AFQMC on the volume (with the RPA's size correction) run on cubic MgZn3S4 (P-43m, cubic) finished: volume from auxiliary-field quantum Monte Carlo = 20.48 Å3/atom, auxiliary-field quantum Monte Carlo correction to the volume = 1.8 %, AFQMC bulk modulus = 64 GPa